| Compound | Symmetry | System | Functional | Remark | Result | measured |
|---|---|---|---|---|---|---|
| rhombohedral CuSbS3 | No. 148 | - | r2SCAN+rVV10 | - | phonon contribution to the Helmholtz free energy (T = 50 K) 39 meV per atom; phonon contribution to the Helmholtz free energy (T = 100 K) 36 meV per atom; phonon contribution to the Helmholtz free energy (T = 200 K) 20 meV per atom; phonon contribution to the Helmholtz free energy (T = 298 K) -6 meV per atom; phonon contribution to the Helmholtz free energy (T = 600 K) -126 meV per atom; phonon contribution to the Helmholtz free energy (T = 1000 K) -345 meV per atom | - |
| I4mm BaSrTi2O6(100) [perovskite (110)] on P-4m2 HgCdTe2(100) [zincblende (110)] | - | - | r2SCAN+rVV10 with HSE06 band edges | - | VBO (BaSrTi2O6 relative to HgCdTe2) -2.58 eV; CBO (BaSrTi2O6 relative to HgCdTe2) 0.293 eV | - |
| tetragonal YCoCuGe2 | No. 119 | - | r2SCAN | - | real dielectric function ε_1(633 nm) -0.95; imaginary part of the dielectric function at 633 nm 17 | - |
| orthorhombic Y2Rh4IrB4 | No. 69 | - | r2SCAN | - | incompressibility 210 GPa | - |
| Al3.5In0.5C3 | R-3m | random alloy | HSE06 | - | calculated E_gap with SO coupling 2.06 eV | - |
| orthorhombic TiGa2Sn2 | No. 69 | - | r2SCAN | - | average volume per atom 23.1 Å³/atom | - |
| monoclinic PbCd4Te2Se3 | No. 8 | - | PBEsol | - | lowest optical phonon frequency at Γ (imaginary shown as negative) 25.18 1/cm; ε_∞ (isotropic average) 8.538; orientationally averaged refractive index in the long-wavelength limit 2.922 | - |
| KBiGeS3 | P21/m | - | r2SCAN+rVV10 shifted to the HSE06 gap | - | refractive index extrapolated to infinite wavelength 2.86; optical dielectric constant 8.16; RI at 589 nm 3.30; long-wavelength birefringence 0.622; birefringence (λ = 589 nm) 1.341; E_onset (direct absorption, α = 1/μm) 1.79 eV | - |
| monoclinic InAl2N3 | No. 9 | electrons in the conduction band | r2SCAN + SOC | - | maximum S²σ/τ at 300 K 2.0 ×10¹⁰ W/(m K² s); maximum S²σ/τ at 600 K 5.6 ×10¹⁰ W/(m K² s); maximum S²σ/τ at 900 K 10 ×10¹⁰ W/(m K² s) | - |
| trigonal Ga6ON5 | No. 156 | - | PBEsol | - | modulus of rigidity 79 GPa; E 205 GPa | - |
| tetragonal LaPmO2Cl2 | No. 99 | - | HSE06 | 4f levels left out | calculated lowest direct bandgap 5.84 eV | - |
| monoclinic Cu2HfS3 | No. 11 | - | r2SCAN+rVV10 shifted to the HSE06 gap | - | refractive index at 589 nm in a direction 33° from the a axis 2.79; refractive index n_b at 589 nm 3.23; n at 589 nm along the indicatrix axis 41° from the crystallographic c axis 3.44 | - |
| tetragonal Mg6ZnMnO8 | No. 123 | T = 300 K | r2SCAN+U | - | lattice heat conductivity 21 W/mK; phonon thermal conductivity of the isotopically pure crystal 22 W/mK; κ_lat (grain size 100 nm) 9.3 W/mK; lattice thermal diffusivity 6.3 mm²/s; isochoric heat capacity Cv 3.34 MJ/(m³ K); heat-capacity-weighted anharmonic linewidth (% of frequency) 1.4 | - |
| tetragonal Ti2NbMg | No. 123 | - | PBEsol | - | Debye temperature from elastic constants 326.7 K | - |
| tetragonal Ta2Al | No. 139 | - | HSE06 | - | calculated bandgap 0.00 eV | Ta2Al (P42/mnm): band gap 0 eV (metallic, no gap) |
| B4NAsSb2 | P3m1 | - | PET-OMat-S (machine-learned potential) | - | average volume per atom 14.4 Å³/atom | - |